DFT results

Within r2SCAN shifted to the HSE06 gap, Pb3Cd3(BO3)4 (P63/m, No. 176) is found to have a refractive index for 589 nm light polarised normal to the c axis of 1.99 and a refractive index at 589 nm for light polarized along c of 1.98. Within r2SCAN+rVV10 shifted to the HSE06 gap, CuAsTeSe (R3m, No. 160) is found to have a refractive index for 589 nm light polarised normal to the c axis of 3.59 and a refractive index at 589 nm for light polarized along c of 2.81.